First-principles data

DFT (PBEsol) gives B3 BeTe a mean electronic dielectric constant ε∞ of 7.612, a long-wavelength index of refraction (isotropic average) of 2.759 and a ne − no of 0.000. In the lab, it shows an electronic permittivity of 7 (zinc blende, 298 K, infrared reflection) and a refractive index of 2.65 (at 589 nm).
DFT (r2SCAN) predicts that Cs2BiReO6 in Cm, monoclinic has a calculated E_gap of 1.9 eV.
PET-OMAD-S (machine-learned potential) predicts that ScInN2 in P4/mmm, tetragonal has a lowest zone-centre optic mode frequency (negative when imaginary) of 154.0 cm⁻¹.
MACE-MPA-0 (machine-learned potential) predicts that Zr2TaHfN4 in P-6m2, hexagonal has a formation energy per atom of -1.6 eV/atom.
DFT (r2SCAN) predicts that U4C2N in R-3m, rhombohedral has a formation energy per atom of -0.6 eV/atom.
DFT (PBE) gives LaYFe4B4 in P4/mmm a maximum local magnetic moment of 0.70 μB, a saturation magnetic polarisation Js of 0.00 T, a magnitude of the spin polarization at the Fermi level of 0.0 % and a magnetic energy difference ΔE = E_other − EFM (lowest-energy other order) of -5 meV per magnetic atom.
DFT (PBEsol) predicts that B2 ScZn in Pm-3m, cubic has a C44 of 73.04 GPa, a ν (Hill average) of 0.260, a longitudinal wave velocity of the polycrystalline aggregate of 5.383 km/s, an isotropic aggregate VS of 3.066 km/s and a Debye temperature from elastic constants of 387.0 K.
anisotropic Eliashberg theory in r2SCAN gives Zr3NiIr2Bi3 in Imm2, orthorhombic an anisotropic Migdal–Eliashberg critical temperature Tc calculated with r²SCAN of 0.2 K.
PBE+D3(BJ) gives a 2D form of β-PbO in Pbcm, orthorhombic (1-layer slab) a cleavage energy Ecl of 0.4 J m-2.
DFT (PBEsol) predicts that Nb4Si2CN in P-3m1, trigonal has a lowest zone-centre optic mode frequency (negative when imaginary) of 110.3 cm⁻¹, a phonon contribution to the basal-plane electrical resistivity at 300 K of 25.60 μΩ cm, a phonon-limited electrical resistivity ρc at 300 K of 28.46 μΩ cm, an electron-phonon coupling constant λ of 0.571 and an electron mean free path at 300 K of 5.393 nm.
r2SCAN+rVV10 predicts that AsPSe3 in P3, trigonal has a theoretical density of 4.76 g/cc, an E_hull (compound itself excluded from the hull) of 72 meV atom⁻¹ and an atomisation energy per atom of 2.97 eV/atom.
DFT (r2SCAN) predicts that Pt2MnGa in I4/mmm, tetragonal has a maximum local magnetic moment of 3.99 μB, a saturation magnetic polarisation Js of 0.87 T, a magnitude of the spin polarization at the Fermi level of 18 % and a magnetic energy difference ΔE = E_other − EFM (lowest-energy other order) of 48 meV per magnetic atom.